{"compound": "ScTiO2(BO3)", "space_group": "No. 9", "method": "r²SCAN", "net moment [μB per formula unit]": 0.00}
{"compound": "La2PdGe2", "space_group": "No. 109", "method": "r²SCAN", "net moment [μB per formula unit]": 0.2}
{"compound": "LaGd5PtMg2", "space_group": "No. 38", "method": "GGA-PBEsol", "remark": "another spin order may be lower", "net moment [μB per formula unit]": 38.12}
{"compound": "Cu2Mo2S5", "space_group": "No. 4", "method": "r²SCAN+rVV10", "net moment [μB per formula unit]": 0.00}
{"compound": "K2WBr6", "space_group": "No. 14", "method": "r²SCAN+U", "remark": "the magnetic order is undecided", "net moment [μB per formula unit]": 2.00}
{"compound": "SmAg2Ge2", "space_group": "No. 139", "method": "r²SCAN", "remark": "4f moments left out", "net moment [μB per formula unit]": 0.00}
{"compound": "Mn4Ni", "space_group": "I4/m", "method": "r²SCAN", "net moment [μB per formula unit]": 0.00}
{"compound": "Cs2SiTe3", "space_group": "No. 12", "method": "GGA-PBE", "net moment [μB per formula unit]": 0.00}